Simulation summary

Formula & Space group & Theory & Interband ε$_2$ at 0.5 eV & Interband ε$_2$ at 0.75 eV & Interband ε$_2$ at 1 eV & Interband ε$_2$ at 1.25 eV & Interband ε$_2$ at 1.5 eV & Interband ε$_2$ at 2 eV \\
\hline
Zr$_2$MoRh & Fm$\bar{3}$m & r²SCAN & 53 & 41 & 36 & 34 & 39 & 23 \\